Computed values

HSE predicts that Sc2InN [R-3m] has a unit cell volume (hexagonal axes) of 204.7 Å³ and a number of formula units Z of 3.
r²SCAN predicts that pyrite-type PtSb2 [Pa-3] has a unit-cell volume of 274.7 Å³ and a number of formula units Z of 4.
r2SCAN+D3(BJ)-ATM predicts that MgHgZnS₃ [Imm2] has a unit cell volume (Z = 2) of 268.3 Å³.
PET-OMat-S (machine-learned potential) gives RhCo₂Al₃ [P4/mmm] a unit cell volume of 73.61 Å³, a number of atoms in the cell of 6 and a volume per atom of 12.27 Å³.
PET-OMat-S (machine-learned potential) gives Sc₂FeSe₄ [Fd3̄m] a unit cell volume (56 atoms) of 1343 Å³ and a volume per atom of 23.97 Å³.
GGA-PBE predicts that CdGePAs [R3m] has a unit cell volume (hexagonal axes) of 305.8 Å³ and a number of atoms in the cell of 12.
r²SCAN predicts that SrAg₂Sb₂ [I4/mmm] has a cell volume V of 790.2 Å³, a number of atoms in the cell of 30 and a volume per atom of 26.34 Å³.
r²SCAN gives CaFeO₃ [Pnma] a unit cell volume of 211.0 Å³ and a number of atoms in the cell of 20.
PET-OMat-S (machine-learned potential) predicts that CsLaSe₂ [P3̄m1] has a volume of the conventional unit cell of 148.8 Å³ and a number of atoms in the cell of 4.
r²SCAN gives YIr₂Ge₂ [P4/nmm] a unit cell volume (10 atoms) of 177.2 Å³.
GGA-PBEsol gives BaCaB₈O₁₄ [Pm] a volume of the conventional unit cell (24 atoms) of 203.3 Å³ and a volume per atom of 8.470 Å³.
MS2 gives zinc-blende SiGe [F-43m] a volume of the unit cell of 171.3 Å³, a number of atoms in the cell of 8 and a volume per atom of 21.41 Å³.
optB86b-vdW predicts that LaNiC₂ [Amm2] has a unit-cell volume of 110.2 Å³, a number of atoms in the cell of 8 and a volume per atom of 13.77 Å³.
GGA-PBEsol predicts that TaNbW₆ [Cmmm] (remark: doubtful: it relaxed to a cell whose proportions differ from the given one's by over 8%) has a unit-cell volume of 771.3 Å³ and a number of formula units Z of 6.
r2SCAN+U+rVV10 predicts that MnWO₃(SeO₄) [P2₁/c] has a unit cell volume of 507.6 Å³, a number of formula units Z of 4 and a volume per atom of 12.69 Å³.
GGA-PBEsol gives Au₂Ag [P6₃/mmc] a volume of the conventional unit cell of 102.8 Å³ and a number of atoms in the cell of 6.
r²SCAN gives cubic BAs [F4̄3m] a conventional cell volume (8 atoms) of 109.5 Å³.
r2SCAN+D4 predicts that Cu₂SiSe₃ [Cmc2₁] has a unit cell volume (24 atoms) of 490.1 Å³.
GFN1-xTB (tight binding) gives In₃P₂As [Pmm2] a unit-cell volume (12 atoms) of 324.4 Å³.
r²SCAN gives KNa₂Hg₃SbP [R3m] a unit cell volume (hexagonal axes) of 733.5 Å³ and a number of formula units Z of 3.
r²SCAN predicts that Hf3TiC4 [Pmmm] has a volume of the conventional unit cell of 95.40 Å³ and a number of atoms in the cell of 8.
r²SCAN gives Sc4InAl [Amm2] a conventional cell volume of 266.0 Å³ and a number of formula units Z of 2.
r2SCAN+rVV10 predicts that Ga(NH₃)₂Cl₃ [C2/m] has a unit cell volume (24 atoms) of 294.5 Å³.
r²SCAN gives Cu₃(PO₄)₂·H₂O [C2/c] a volume of the conventional unit cell of 1299 Å³, a number of formula units Z of 8 and a volume per atom of 10.15 Å³.
GGA-PBE gives PbVCO [P3m1] a volume of the conventional unit cell (4 atoms) of 66.04 Å³.
GGA-PBEsol gives hcp Fe [P6₃/mmc] a conventional cell volume (2 atoms) of 19.63 Å³.
GGA-PBEsol gives CsCl-type MgRh [Pm3̄m] a unit cell volume of 29.30 Å³ and a number of formula units Z of 1.
GGA-PBEsol gives NaSc3S4 [R-3m] a unit cell volume (hexagonal axes, 24 atoms) of 438.2 Å³.
r²SCAN gives K₂SnSeTe [P2₁/m] a unit cell volume of 394.3 Å³ and a number of atoms in the cell of 10.
GGA-PBEsol predicts that LiScTe₂ [Imm2] has a volume of the unit cell of 395.5 Å³ and a number of atoms in the cell of 16.
MACE-MPA-0 (machine-learned potential) gives MnPdNi10 [C2/m] a cell volume V (Z = 2) of 276.2 Å³.
AM05 gives Sr₄ZnTl [P4/mmm] a volume of the conventional unit cell of 220.4 Å³ and a number of atoms in the cell of 6.